Simulation summary

Formula & Symmetry & Case & Method & Remark & Result \\
\hline
ScPdBaS$_3$ & Cmcm, orthorhombic & - & DFT-r2SCAN & - & Ba 5d partial density of states at the Fermi level per eV per Ba atom 0.11; Pd 4d partial density of states at the Fermi level per eV per Pd atom 1.43; Sc 3d partial density of states at the Fermi level per eV per Sc atom 0.19; S 3p partial density of states at the Fermi level per eV per S atom 0.57 \\
CaY2Te4 & P2/m & - & HSE06 + spin-orbit coupling & - & Seebeck coefficient S of the undoped material in its most conductive direction at 600 K -210 μV/K; Seebeck coefficient S of the undoped material in its most conductive direction at 900 K -173 μV/K; intrinsic S at T = 600 K along the principal axis with the second-largest σ -215 μV/K; intrinsic S at T = 900 K along the principal axis with the second-largest σ -187 μV/K; undoped Seebeck coefficient along the third-best conducting direction at 600 K 302 μV/K; undoped Seebeck coefficient along the third-best conducting direction at 900 K 103 μV/K \\
C$_7$H$_9$N & Fdd2, orthorhombic & - & r2SCAN+rVV10 & - & CBM effective mass 4.40 m_0 \\
Pd$_2$Rb$_3$CsH$_4$ & Amm2, orthorhombic & - & MACE-MPA-0 (machine-learned potential) & - & volume 25.0 A^3/atom \\
Ta(100)/ML SnSe junction & - & - & r2SCAN+rVV10 & the sheet didn't stay whole & work of separation without relaxation 4.191 J m-2; WF of the contact 3.918 eV; E$_{vac}$(with sheet) − E$_{vac}$(without sheet) 0.540 eV \\
V4Ir5Al & P4/mmm & - & DFT-r2SCAN & - & compression modulus 269 GPa \\
TlAgTe & Pnma & Pb on Tl's site, in the growth that favours it most & r2SCAN+rVV10 with HSE06 band edges & - & formation energy ΔE$_f$ with the Fermi level at the center of the bandgap 0.69 eV \\
Zn$_5$Au$_5$Ba$_2$ & Amm2, orthorhombic & - & DFT-r2SCAN & - & ⟨V$_{Bader}$⟩(Ba) 26.4 Å³; ⟨V$_{Bader}$⟩(Au) 25.7 Å³; ⟨V$_{Bader}$⟩(Zn) 14.4 Å³ \\
rhombohedral Fe$_{17}$Sm$_2$N$_3$ & - & - & DFT-r2SCAN & - & Sm 5d partial density of states at the Fermi level per eV per Sm atom 0.28; Fe 3d partial density of states at the Fermi level per eV per Fe atom 0.32; N 2p partial density of states at the Fermi level per eV per N atom 0.25 \\
Ir$_3$Zr$_5$ & P6$_3$/mcm, hexagonal & - & DFT-r2SCAN & - & Drude plasma energy 2.7 eV; rms Fermi velocity 0.26 ×10⁶ m/s; density of states at the Fermi level for both spins 0.83 per eV per atom; electron-phonon interaction constant λ$_{el}$-ph 0.73; electron–phonon transport coupling constant λ$_{tr}$ 0.82; median phonon energy weighted by α_tr²F(ω)/ω 13 meV \\
Ga$_3$C & P6/mmm, hexagonal & - & DFT-r2SCAN & - & E$_f$ 0.26 eV atom⁻¹ \\
KSrHgBi & F-43m & - & r2SCAN+rVV10 & - & elastic stiffness constant C$_{11}$ 50.7 GPa; elastic stiffness constant C$_{12}$ 15.4 GPa; elastic stiffness constant C$_{44}$ 19.7 GPa \\
PtBaP$_2$ & P2/m, monoclinic & - & DFT-r2SCAN & - & plasma energy 1.79 eV; root mean square (RMS) electron velocity on the Fermi surface 5.52 ×10⁵ m/s; product of electrical resistivity ρ and carrier mean free path λ 93.6 ×10⁻¹⁶ Ω m²; smallest principal plasma frequency 1.16 eV; ħω_p (max) 2.19 eV; ρλ along the most favorable axis 59.5 ×10⁻¹⁶ Ω m² \\
Sr2Cu2ZrSe5 & C2/m & at 300 K & DFT-r2SCAN & - & lattice thermal conductivity κ$_L$ of an individual 100 nm crystallite along the a axis 0.68 W m⁻¹ K⁻¹; b-axis lattice thermal conductivity of a single 100 nm grain 1.7 W m⁻¹ K⁻¹; lattice thermal conductivity κ$_L$ of an individual 100 nm crystallite along the c axis 0.54 W m⁻¹ K⁻¹ \\
P4$_2$/mnm MgF$_2$(100) with a C2/c Bi$_2$Se$_3$O$_{10}$(11$\bar{1}$) overlayer & - & - & r2SCAN+rVV10 & - & ideal work of separation 0.597 J m-2; smallest cross-interface atomic separation 2.10 Å; dipole-induced potential shift at the interface -0.790 eV \\
InAg$_{10}$Mg$_6$ & P$\bar{3}$1m, trigonal & - & DFT-r2SCAN & - & nearest-neighbour Mg–Ag distance 2.76 Å; Ag–Ag nearest-neighbor distance 2.82 Å; nearest-neighbour Ag–In distance 3.01 Å \\
Ga$_2$TeSe & P6$_3$mc, hexagonal & 2D form, 1L & r2SCAN+D3(BJ) & - & cleavage energy E$_{cl}$ 0.26 J m-2 \\
GaHfScGe$_3$ & Amm2, orthorhombic & - & DFT-r2SCAN & - & computed band gap E$_g$ 0.00 eV \\
Os(0001) on W-ended WC(0001) (tungsten carbide structure) & - & - & r2SCAN+rVV10 & - & ideal work of separation 6.19 J m-2; metal–substrate work of adhesion W$_a$ (not exceeding 2σ_metal) 6.19 J m-2; wetting angle θ 45.7 deg; metal–substrate distance 2.27 Å \\
TiHf$_7$O$_{16}$ & P$\bar{1}$, triclinic & - & Boltzmann equation in r2SCAN & - & ⟨Γ/ω⟩ (phonon BTE, r2SCAN, 300 K) 1.78 % \\
B4PAsSb2 & Pmm2 & - & PBEsol+D4+SOC & - & lowest zone-centre optic mode frequency (negative when imaginary) 108.6 cm⁻¹ \\
Au$_2$IrCoLa$_6$ & P2$_1$/c, monoclinic & - & DFT-r2SCAN & - & E$_f$ -0.55 eV atom⁻¹ \\
Cs$_2$GeClBr$_5$ & I4mm, tetragonal & - & DFT-HSE06 & - & cell length a 7.704 Å; c-axis lattice parameter 10.95 Å; theoretical density 3.950 g/cm^3; mean NN distance 2.753 Å \\
Zn$_3$Pd & I4/mmm, tetragonal & - & DFT-r2SCAN & - & Pd 4d partial density of states at the Fermi level per eV per Pd atom 0.12; Zn 3d partial density of states at the Fermi level per eV per Zn atom 0.005 \\